{"compound": "Li3Dy2HoSe6 (lithium dysprosium holmium selenide)", "space_group": "#12", "method": "r²SCAN", "effective mass of electrons [m_e]": 0.44}
{"compound": "CsAgPo", "space_group": "#129", "method": "HSE06", "effective mass of electrons [m_e]": 0.13}